First-principles data

r2SCAN+rVV10 shifted to the HSE06 gap predicts that KICl2 (No. 14) has a refractive index at long wavelengths of 1.91, an electronic permittivity of 3.66, a refractive index at 589 nm of 1.99, a birefringence at long wavelengths of 0.127, a birefringence at 589 nm of 0.151 and a Abbe number of 15. r2SCAN+rVV10 shifted to the HSE06 gap predicts that AgAlGeTe4 (No. 82) has a refractive index at long wavelengths of 3.12, an electronic permittivity of 9.74, a refractive index at 589 nm of 4.25, a birefringence at long wavelengths of 0.025, a birefringence at 589 nm of 0.039 and an onset of direct absorption at 1 per μm of 1.79 eV. r2SCAN+U shifted to the HSE06 gap predicts that Ra2GdCu2CoO7 (Pmmm) has a refractive index at long wavelengths of 2.49, an electronic permittivity of 6.18, a refractive index at 589 nm of 3.10, a birefringence at long wavelengths of 0.419, a birefringence at 589 nm of 0.967 and an onset of direct absorption at 1 per μm of 2.26 eV. r2SCAN+rVV10 shifted to the HSE06 gap predicts that Y2GeTe4 (No. 12) has a refractive index at long wavelengths of 3.43, an electronic permittivity of 11.8, a refractive index at 589 nm of 4.95, a birefringence at long wavelengths of 0.193, a birefringence at 589 nm of 1.306 and an onset of direct absorption at 1 per μm of 1.54 eV. r2SCAN shifted to the HSE06 gap gives CuInSnS4 thiospinel (No. 74) a refractive index at long wavelengths of 2.84, an electronic permittivity of 8.04, a refractive index at 589 nm of 3.08, a birefringence at long wavelengths of 0.064, a birefringence at 589 nm of 0.032 and an onset of direct absorption at 1 per μm of 1.51 eV. r2SCAN shifted to the HSE06 gap gives NaSb2F7·H2O (P21/c) a refractive index at long wavelengths of 1.62, an electronic permittivity of 2.62, a refractive index at 589 nm of 1.64, a birefringence at long wavelengths of 0.041, a birefringence at 589 nm of 0.046 and a Abbe number of 39. r2SCAN shifted to the HSE06 gap gives scheelite-type YAsO4 (No. 88) a refractive index at long wavelengths of 1.87, an electronic permittivity of 3.49, a refractive index at 589 nm of 1.89, a birefringence at long wavelengths of 0.033, a birefringence at 589 nm of 0.035 and a Abbe number of 56. r2SCAN+rVV10 shifted to the HSE06 gap gives Ba2PbB2S6 (C2/m) a refractive index at long wavelengths of 2.37, an electronic permittivity of 5.62, a refractive index at 589 nm of 2.53, a birefringence at long wavelengths of 0.231, a birefringence at 589 nm of 0.320 and an onset of direct absorption at 1 per μm of 3.00 eV. r2SCAN+rVV10 shifted to the HSE06 gap predicts that indium tin bromide (In3SnBr5) (No. 19) has a refractive index at long wavelengths of 2.53, an electronic permittivity of 6.38, a refractive index at 589 nm of 2.80, a birefringence at long wavelengths of 0.076, a birefringence at 589 nm of 0.125 and an onset of direct absorption at 1 per μm of 2.78 eV. r2SCAN shifted to the HSE06 gap gives Li3PaSn2Se6 (C2/m) a refractive index at long wavelengths of 2.89, an electronic permittivity of 8.36, a refractive index at 589 nm of 3.41, a birefringence at long wavelengths of 0.308, a birefringence at 589 nm of 0.590 and an onset of direct absorption at 1 per μm of 2.02 eV. r2SCAN shifted to the HSE06 gap predicts that barium rhenium hydride (BaReH9) (No. 194) has a refractive index at long wavelengths of 1.92, an electronic permittivity of 3.69, a refractive index at 589 nm of 1.96, a birefringence at long wavelengths of 0.047, a birefringence at 589 nm of 0.053 and a Abbe number of 34. r2SCAN shifted to the HSE06 gap gives lithium strontium osmium oxide (LiSr3OsO6) (No. 167) a refractive index at long wavelengths of 2.06, an electronic permittivity of 4.26, a refractive index at 589 nm of 2.18, a birefringence at long wavelengths of 0.062, a birefringence at 589 nm of 0.113 and a Abbe number of 7.3.